Simulation summary

## SrAg2SiSe2S2 [C2], electrons
r2SCAN+SOC results
remark: The undoped crystal's own electrons and holes change the coefficient by 10 μV/K or more up to 10¹⁸ per cm³ at 900 K, and the second set's often at heavier doping and lower temperature too. Those values hang on the gap, and on giving electrons and holes the same relaxation time. r2SCAN usually makes a gap too narrow. HSE06 gives these bands a gap of 1.35 eV
thermoelectric power (TEP) at 600 K with doping of 1e+18 per cubic centimetre: -417 μV K⁻¹
thermoelectric power (TEP) at 600 K with doping of 1e+19 per cubic centimetre: -226 μV K⁻¹
thermoelectric power (TEP) at 600 K with doping of 1e+20 per cubic centimetre: -82 μV K⁻¹